DFT results

* cubic molybdenum(IV) oxide (MoO2) [Fm-3m], temperature: 300: Boltzmann equation in the hybrid HSE06 (remark: without scattering by spins) average lattice thermal conductivity at 300 K from the Boltzmann transport equation (HSE06) 39.88 W/m·K, lattice contribution to the thermal conductivity at 300 K, minimized over direction (Boltzmann equation, HSE06 hybrid functional) 39.88 W/m·K, highest-to-lowest directional ratio of lattice thermal conductivity κl at 300 K obtained by solving the BTE with HSE06 1.00
* LiVS2 [R3m], temperature: 300: Boltzmann equation in the hybrid HSE06 (remark: without scattering by spins) average lattice thermal conductivity at 300 K from the Boltzmann transport equation (HSE06) 8.09 W/m·K, lattice contribution to the thermal conductivity at 300 K, minimized over direction (Boltzmann equation, HSE06 hybrid functional) 1.98 W/m·K, highest-to-lowest directional ratio of lattice thermal conductivity κl at 300 K obtained by solving the BTE with HSE06 5.61
* monoclinic Hg3SeS2 [Cc], temperature: 300: Boltzmann equation in the hybrid HSE06 (remark: k-mesh untested) average lattice thermal conductivity at 300 K from the Boltzmann transport equation (HSE06) 0.83 W/m·K, lattice contribution to the thermal conductivity at 300 K, minimized over direction (Boltzmann equation, HSE06 hybrid functional) 0.76 W/m·K, highest-to-lowest directional ratio of lattice thermal conductivity κl at 300 K obtained by solving the BTE with HSE06 1.22